1. SnTiSrBaO6 (P4/nmm, #129): rigid-ion Morse (force field) (remark: doubtful: the cells may differ in a second way, such as a distortion that only some of them made, so their differences needn't come from the stated change) unit cell volume (Z = 2) 261.3 Å³, volume per atom 13.07 Å³
2. L12 Mn3Ge (Pm-3m, #221): r²SCAN unit cell volume 55.24 Å³, number of formula units Z 1
3. Ti2W2AlC3 (P3m1): GGA-PBE unit cell volume 192.3 Å³, number of formula units Z 2
4. SnIn2ZnSb4 (I-42m, #121): PET-OMat-S (machine-learned potential) unit cell volume (Z = 2) 555.2 Å³
5. GaAgCaSb2 (P3m1, #156): GGA-PBEsol unit cell volume 130.3 Å³, number of atoms in the cell 5, volume per atom 26.06 Å³
6. Sn3In2Ir6B2 (P-62m, #189): DFT-LDA unit cell volume (13 atoms) 208.3 Å³, volume per atom 16.02 Å³
7. Ca2GeSiN4 (I-4, #82): r²SCAN unit cell volume (16 atoms) 200.6 Å³
8. Sn2AlY2 (Immm, #71): PET-OMat-S (machine-learned potential) unit cell volume (Z = 2) 256.2 Å³, volume per atom 25.62 Å³
9. In2Ba2O5 (Ima2, #46): r2SCANh unit cell volume (Z = 4) 608.4 Å³
10. PdSbAs (P213, #198): r²SCAN unit cell volume (Z = 4) 247.7 Å³, volume per atom 20.64 Å³
11. Ni5Zr (Cmmm, #65): EAM (force field) unit cell volume (12 atoms) 144.5 Å³
12. BaSrRuO4 (I4mm): MACE-MPA-0 (machine-learned potential) unit cell volume 209.8 Å³, number of formula units Z 2
13. Be2YB13 (C2/m, #12): r2SCAN+rVV10 unit cell volume 508.8 Å³, number of atoms in the cell 64, volume per atom 7.950 Å³
14. Al4AgPtRu2 (R-3m, #166): rSCAN unit cell volume (hexagonal axes) 335.7 Å³, number of formula units Z 3, volume per atom 13.99 Å³
15. B2O3 (P1, #1): r2SCAN0 unit cell volume 578.4 Å³, number of formula units Z 16
16. PbRbCl3 (I4/mcm, #140): r2SCAN+SOC unit cell volume (20 atoms) 681.2 Å³
17. Cu(O2)(SeO3) (P212121): r²SCAN unit cell volume 407.1 Å³, number of atoms in the cell 28
18. CdIr7 (Fm-3m, #225): GGA-PBEsol unit cell volume (Z = 4) 463.4 Å³
19. Cd4HgTe5 (Imm2): Stillinger-Weber (force field) unit cell volume 678.5 Å³, number of formula units Z 2
20. Sn3Se2S (Pnma): r2SCAN+rVV10 unit cell volume (24 atoms) 632.4 Å³
21. Ru3FeCa2Si2P2 (C2, #5): PET-OMat-S (machine-learned potential) unit cell volume (20 atoms) 323.1 Å³, volume per atom 16.16 Å³
22. W3S2Se2Te2 (P3m1, #156): PET-OMat-S+D3(BJ) (machine-learned potential) unit cell volume (Z = 1) 189.3 Å³
23. GaCsS2-mC16 (C2/c, #15): GGA-PBE unit cell volume 530.2 Å³, number of formula units Z 4
24. fct PtCo: optB86b-vdW unit cell volume (Z = 1) 26.40 Å³